Compound; Symmetry; Theory; Result
monoclinic SrLa3Y2Te6; #12; r2SCAN+rVV10; formation enthalpy -1.75 eV per atom
P3121 GeO2(01-11) on R-3c Al2O3(01-12), fit 2; -; r2SCAN+rVV10; minimum atom–atom distance between film and substrate 1.75 Å